Crystal, Symmetry, Functional, Remark, Result
Ti2WSi6, C222, r2SCAN, -, volume of the unit cell (18 atoms) 246.4 Å³
Mo₃RuNi₂Si₃, "P3m1, No. 156", PBE, -, cell volume 136.9 Å³; number of atoms in the cell 9; volume per atom 15.21 Å³
CsAlC2S5O, P1, PBEsol+D3(BJ), -, volume of the unit cell (Z = 1) 206.3 Å³
Al₄NPSb₂, "R3m, No. 160", r2SCAN, -, "unit-cell volume (hexagonal axes, 24 atoms) 527.6 Å³"
LuHI₂, "P6₃/mmc, No. 194", HSE06+D3, doubtful: the cell may not be fully relaxed, cell volume (8 atoms) 209.1 Å³
CuNiSn₈, "C222, No. 21", PBEsol, -, volume of the unit cell (20 atoms) 454.8 Å³; volume per atom 22.74 Å³
GaIn5N6, P3m1, GFN1-xTB (tight binding), -, unit cell volume (12 atoms) 198.6 Å³
LaRh₆InGe₃, "P-6m2, No. 187", r2SCAN, -, volume of the conventional unit cell (11 atoms) 181.6 Å³